{"compound": "ZrZn2In", "space_group": "P4/mmm", "method": "DFT-r2SCAN", "unscreened plasma energy of free electrons [eV]": 4.76, "least unscreened plasma energy over polarisations [eV]": 4.63, "lowest plasmon [eV]": 13.77, "sunlight absorbed by an opaque piece [%]": 48, "daylight through a 10 nm film [%]": 23, "width of hyperbolic range [eV]": 0.00}
{"compound": "FeCoAlB2", "space_group": "Amm2", "method": "DFT-r2SCAN", "log moment slope with log volume": 1.75, "hydrostatic bulk modulus [GPa]": 216}
{"compound": "a-ZrO2 with a crystalline Re3W overlayer", "method": "DFT-r2SCAN", "remark": "a learned potential made the glass; this method failed its lab check", "effective work function [eV]": 4.095}
{"compound": "LaNi3 on Si(111)", "method": "DFT-r2SCAN", "interface energy [J/m²]": -0.99}
{"compound": "MgAgSn", "space_group": "I4/mmm", "method": "DFT-r2SCAN", "interband ε2 (3 eV)": 4.2, "interband ε2 (5 eV)": 3.2}
{"compound": "P4_2/mnm SnO2(101) grown on Pbca ZnAs(001)", "method": "r2SCAN+rVV10", "work of separation [J/m²]": 1.03, "shortest distance across [Å]": 1.83, "interface dipole [eV]": 1.14}
{"compound": "V4GeC2", "space_group": "Cmcm", "method": "DFT-r2SCAN", "resistivity times mean free path along worst axis [×10⁻¹⁶ Ω m²]": 19.3}
{"compound": "Hf3ZrTi2Au3Cu3", "space_group": "Cmm2", "system": "+2.4% uniaxial strain along [001]", "method": "DFT-r2SCAN", "remark": "without LO-TO splitting", "highest zone-center phonon frequency [cm⁻¹]": 250}
{"compound": "BaMg6Sn4", "space_group": "P-6m2", "method": "DFT-r2SCAN", "unscreened plasma energy of free electrons [eV]": 3.12, "least unscreened plasma energy over polarisations [eV]": 1.76, "lowest plasmon [eV]": 11.76, "sunlight absorbed by an opaque piece [%]": 44, "daylight through a 10 nm film [%]": 13, "width of hyperbolic range [eV]": 0.00}
{"compound": "Mg2PdGa3", "space_group": "Pmm2", "method": "DFT-r2SCAN", "unscreened plasma energy of free electrons [eV]": 6.71, "least unscreened plasma energy over polarisations [eV]": 5.12, "lowest plasmon [eV]": 13.11, "plasmonic quality −ε1/ε2 at 633 nm": 0.38, "sunlight absorbed by an opaque piece [%]": 25, "daylight through a 10 nm film [%]": 15}
{"compound": "D022 TaPd3", "space_group": "I4/mmm", "system": "at 600 K", "method": "DFT-r2SCAN", "cubic forces at classical thermal displacements percent of harmonic": 21, "four phonon percent of heat carrying phonons scattering": 19, "tunnelling percent of conductivity": 4}
{"compound": "Y2CuSb4", "space_group": "P4/nmm", "method": "r2SCAN+rVV10", "net magnetic moment [μB per atom]": 0.00}
{"compound": "SrOF", "space_group": "C2/m", "method": "DFT-PBEsol", "formation energy [eV per atom]": -2.97}
{"compound": "Tl4UO2(CO3)3", "space_group": "C2/c", "method": "DFT-r2SCAN", "formation energy [eV per atom]": -1.73}
{"compound": "Sc2RhGa2", "space_group": "P4/mbm", "method": "DFT-r2SCAN", "formation energy [eV per atom]": -0.78}
{"compound": "α-NaVO(PO4)", "method": "r2SCAN+U", "Neel temperature [K]": 8.2, "mean field temperature [K]": 15, "Curie Weiss temperature [K]": 0.55, "magnon bandwidth [meV]": 12, "fastest magnon speed [km/s]": 2.4, "slowest magnon speed [km/s]": 0.88}
{"compound": "CaCu2O3", "space_group": "Pmmn", "system": "+1% biaxial strain in the (001) plane", "method": "DFT-HSE06", "volume [Å³ per atom]": 12.5}
{"compound": "F-43m InSb(100)/I-42d CuBS2(103) stack", "method": "r2SCAN+rVV10 with HSE06 band edges", "valence offset (film less substrate) [eV]": 1.37, "conduction offset (film less substrate) [eV]": -1.28}
{"compound": "Mn2Ga2S5", "space_group": "P-3m1", "system": "at 300 K", "method": "r2SCAN+rVV10", "lattice thermal conductivity within one 100 nm grain (a) [W/(m K)]": 4.3, "lattice thermal conductivity within one 100 nm grain (b) [W/(m K)]": 4.3, "lattice thermal conductivity within one 100 nm grain (c) [W/(m K)]": 0.54}
{"compound": "TlCr3V2S8", "space_group": "Cm", "method": "DFT-HSE06", "theoretical band gap [eV]": 1.66}
{"compound": "MgCdS2", "space_group": "Cm", "system": "at 300 K", "method": "DFT-r2SCAN", "frequency below which heat is carried in 100 nm grains (50%) [cm-1]": 53, "frequency below which heat is carried in 100 nm grains (90%) [cm-1]": 149}
{"compound": "WSSe/HfS2 vdW heterojunction", "method": "r2SCAN+rVV10", "binding energy [meV/Å²]": 15.86, "spacing [Å]": 3.451, "interface dipole [eV]": -0.071}
{"compound": "NbWMn6", "space_group": "Cmme", "method": "DFT-r2SCAN", "density [g/cm³]": 8.10, "energy above competing phases [meV/atom]": 28, "cohesive energy [eV/atom]": 4.21, "states at Fermi level [per eV per atom]": 0.63}
{"compound": "BiMn2O6", "space_group": "P-31m", "method": "r2SCAN+U", "formation energy [eV per atom]": -1.65}
{"compound": "C30H24Cl6N4O8Zn2", "space_group": "P-1", "method": "r2SCAN+rVV10", "energy above hull [meV/atom]": 296, "cohesive energy [eV/atom]": 4.91, "density [g/cm³]": 1.84}
{"compound": "HfTi3O8", "space_group": "P-1", "system": "(010) surface plane, O-terminated, with O, O, O and Hf beneath, from the bulk band edges", "method": "DFT-HSE06", "surface ionization energy [eV]": 8.38}
{"compound": "Cr5Al4Si", "space_group": "P4/mmm", "method": "DFT-PBEsol", "bulk modulus [GPa]": 142}
{"compound": "Cu3InO6", "space_group": "Cmmm", "method": "DFT-r2SCAN", "remark": "without LO-TO splitting", "highest zone-center phonon frequency [cm⁻¹]": 673}
{"compound": "LiMg4Os2H13", "space_group": "P6_3/mmc", "system": "magnesium interstitial (Mg_i)", "method": "r2SCAN with HSE06 band edges", "remark": "further charges may be stable", "transition level above valence band (+2/0) [eV]": 3.78, "transition level below conduction band (+2/0) [eV]": 0.81}
{"compound": "Sr3LaP3", "space_group": "P213", "system": "at 600 K", "method": "r2SCAN+rVV10", "cubic forces at classical thermal displacements percent of harmonic": 23, "four phonon percent of heat carrying phonons scattering": 13, "tunnelling percent of conductivity": 28}
{"compound": "FeIn2Te4", "space_group": "Cm", "method": "DFT-r2SCAN", "bulk modulus [GPa]": 25}
{"compound": "Na2SrCeTe4", "space_group": "P2/m", "method": "r2SCAN+rVV10", "electrons per atom (filled shells, Ce 5d)": 2.1, "electrons per atom (filled shells, Ce 4f)": 1.1, "band centre from the valence band top (filled shells, Ce 4f) [eV]": -0.60, "electrons per atom (filled shells, Te 5s)": 1.8, "band centre from the valence band top (filled shells, Te 5s) [eV]": -9.73, "electrons per atom (filled shells, Te 5p)": 4.9}